Simulation summary

According to r²SCAN, intermetallic Sr8In2Sn [Immm, No. 71] has a Sr 4d projected DOS at the Fermi level (states/eV per Sr atom) of 0.35, an In 5s projected DOS at the Fermi level (states/eV per In atom) of 0.010, an In 5p projected DOS at the Fermi level (states/eV per In atom) of 0.14, a Sn 5s projected DOS at the Fermi level (states/eV per Sn atom) of 0.005 and a Sn 5p projected DOS at the Fermi level (states/eV per Sn atom) of 0.079.
According to r²SCAN, Ca2AlVO6 [P21/c] has a cell volume per atom of 10 Å³/atom.
According to r²SCAN, the niobium vanadium oxide NbVO4 [Pmn21, No. 31] has a compression modulus of 98 GPa.
According to r²SCAN with HSE06 band edges, interstitial Ag in Ag2Ta4O11 [R-3c] has a lattice relaxation energy for electron capture by the +2 charge state of 0.45 eV, an average phonon energy for electron capture in charge state +2 of 60 meV and a lower limit of the Huang-Rhys parameter for electron capture at q = +2 of 7.6.
According to r²SCAN, Co2Pt9Zn [P4/mmm] (remark: metallic, and in good metals electrons carry most of the heat) has a ratio of bulk modulus to shear modulus of 2.70, a P-wave velocity VP of 4.42 km s⁻¹, a transverse sound velocity of 2.20 km s⁻¹, an average sound speed v_avg of 2.47 km s⁻¹, a θ_Debye of 301 K and a minimum lattice thermal conductivity of 0.82 W/(m·K).
According to GGA-PBEsol, Al3GaBN5 [Cm, No. 8] (remark: doubtful) has a reciprocal of the direction-averaged inverse hole effective mass of 0.648 m_e.
At the r²SCAN shifted to the HSE06 gap level, the zinc indium tin oxide ZnIn2SnO6 [R3, No. 146] shows a direct absorption edge (α = 1 μm⁻¹) of 3.43 eV, a theoretical optical absorption onset relative to Eg of 0.46 eV, a direct absorption edge (α = 10 μm⁻¹) of 4.20 eV, an absorption coefficient at 589 nm from direct transitions of 0.00 per μm and an ideal solar cell efficiency η (thickness L = 0.5 μm, direct absorption) of 1.9 %.
According to r²SCAN+rVV10, the cesium scandium hafnium telluride Cs2Sc2HfTe6 [C2/m, No. 12] has a size of the Sc NMR quadrupolar coupling CQ of 3.51 MHz, a Sc NQR frequency ν_NQR (highest line) of 0.753 MHz, an EFG tensor eigenvalue Vzz for Hf of -3.47 ×10²¹ V/m², an asymmetry parameter η of the Hf EFG tensor of 0.25, a size of the Hf NMR quadrupolar coupling CQ of 283 MHz and a Hf NQR frequency ν_NQR (highest line) of 60.2 MHz.
According to PBEsol + SOC, Cu3Au-type Ir3Sc has a TCR at 300 K of 0.36 % per K, a 77 K resistivity of 4.1 μΩ·cm, a 8 nm wire resistivity at 300 K along the best of three axes of 33 μΩ·cm, a current-weighted average electron MFP ⟨ℓ⟩ at 300 K of 3.4 nm, a Drude relaxation time at 300 K of 6.2 fs and a κe (Wiedemann–Franz, 300 K) of 31 W/(m·K).
At the r²SCAN level, Li8PoO6 [R-3, No. 148] shows a CBM effective mass of 1.00 m_e.
At the r²SCAN level, CrNi2Ga2 [Pm] shows a cell volume per atom of 14 Å³/atom.
At the r²SCAN level, intermetallic La8Ag2Sn [C2/m, No. 12] shows a bandwidth of hyperbolic dispersion of 0.00 eV and a mean ε2 over 800–2500 nm (interband only, no Drude term) of 52.
According to vdW-DF-cx, AlN [F-43m] (+2.25% shear strain between [110] and [001]) has a ΔE vs. the undeformed cell of 2.993 meV atom⁻¹ and a τ_shear of 4.023 GPa.
At the r²SCAN with HSE06 band edges level, a F dopant on a S site (F(S)) in barium copper scandium sulfide BaCuScS3 [Cmcm, No. 63] (Wyckoff 4c, x = 0, y = 0.94, z = 0.25) shows an E(0/1+) - E_VBM of 1.74 eV and an E_CBM - E(0/1+) of 0.03 eV.
At the r²SCAN+rVV10 level, C13H8Br3CuN2O [Pc] shows an E_hull of 287 meV atom⁻¹, a cohesion energy of 5.07 eV atom⁻¹ and a ρ_calc of 2.53 g/cm³.
At the r²SCAN level, the strontium actinium boride SrAcB12 [Fm-3m, No. 225] shows an unscreened Drude plasma energy of 4.25 eV, a lowest bulk plasmon energy of 1.58 eV, a spectral width of the transmission window above the plasmon of 0.72 eV, a solar absorptance of an opaque sample of 57 %, a luminous transmittance of a 10 nm thick film of 82 % and a mean ε2 over 800–2500 nm (interband only, no Drude term) of 4.3.
According to r²SCAN, CaYPtGa [Amm2] has a mean Ca Bader volume of 14.5 Å^3, a mean Y Bader volume of 17.4 Å^3, a mean Pt Bader volume of 34.2 Å^3 and a mean Ga Bader volume of 28.3 Å^3.
According to r²SCAN+rVV10, Fm-3m Ir2P(111) on I41/a CaWO4(101) has a shortest distance across the interface of 2.23 Å and an interfacial dipole of 1.62 eV.
At the GW (G0W0@r²SCAN) level, Ba2LuBiO6 [R-3] shows a theoretical electronic band gap of 3.6 eV.
At the r²SCAN level, SbAs2P [P4mm, No. 99] shows a number of electrons in occupied 5s states per Sb atom of 1.8, a DOS-weighted average of E − EF over occupied Sb 5s states of -9.22 eV, a number of electrons in occupied 5p states per Sb atom of 2.8, a DOS-weighted average of E − EF over occupied Sb 5p states of -4.25 eV, a number of electrons in occupied 4s states per As atom of 1.8 and a DOS-weighted average of E − EF over occupied As 4s states of -10.84 eV.
According to GGA-PBEsol, Eu2Zn4SiGe3 [Amm2] has a ΔEf of -0.4 eV atom⁻¹.
According to r²SCAN, Nd4Na5Ge4O16F [I-4, No. 82] has a hole eff. mass (c direction) of 4.6 m_e.
According to HSE06, C14H11N3O4 [P21, No. 4] has a theoretical electronic band gap of 3.0 eV.
At the r²SCAN level, intermetallic Co3Ir [Pmmm, No. 47] shows an Im ε_inter at ħω = 0.5 eV of 77, an Im ε_inter at ħω = 0.75 eV of 57, an Im ε_inter at ħω = 1 eV of 41, an Im ε_inter at ħω = 1.25 eV of 34, an Im ε_inter at ħω = 1.5 eV of 31 and an Im ε_inter at ħω = 2 eV of 25.
According to HSE06, ErIBr2 [C2/m, No. 12] (remark: 4f levels left out) has a theoretical minimum direct energy gap of 4.50 eV, a theoretical band gap in the presence of spin-orbit coupling of 3.99 eV and a theoretical direct band gap with SOC of 4.37 eV.
According to r²SCAN+rVV10, a P4/mbm V3B2(100)/Pnma CaSc2O4(100) junction (remark: this method failed a lab check: work of separation) has a separation work of 2.20 J/m2.
According to r²SCAN, the potassium protactinium molybdenum oxide K2PaMoO6 [I4/mmm, No. 139] has a mean local plus induced spin moment per Mo atom of 0.88 μ_B.
According to HSE06, HgBa2O2Cl2 [C2/m, No. 12] has a theoretical minimum direct energy gap of 5.53 eV.
At the r²SCAN + SOC level, electrons in two-layer pseudowollastonite (CaSiO3) [C2/c] shows a thermopower at 300 K for a doping level of 1e+18 cm⁻³ of -400 μV K⁻¹, a thermopower at 300 K for a doping level of 1e+19 cm⁻³ of -210 μV K⁻¹ and a thermopower at 300 K for a doping level of 1e+20 cm⁻³ of -66 μV K⁻¹.
According to r²SCAN+rVV10, Al2Ge5O13 [C2/c, No. 15] has a shear modulus G of 147 GPa and a modulus of elasticity in tension of 371 GPa.
At the r²SCAN level, the erbium rhenium carbide Er2ReC2 [Pnma, No. 62] shows a mean ε2 over 800–2500 nm (interband only, no Drude term) of 18.
According to r²SCAN, Mg7Rh2Sn2 [Immm] has an elastic stiffness C55 of 46.8 GPa and an elastic stiffness C66 of 26.8 GPa.